First-principles data

NaAl(AsO4)F (C2/c) (at 600 K) was studied in r²SCAN, where its lattice thermal conductivity within one 100 nm grain (a) equals 3.0 W/(m K), its lattice thermal conductivity within one 100 nm grain (b) equals 2.9 W/(m K) and its lattice thermal conductivity within one 100 nm grain (c) equals 2.4 W/(m K).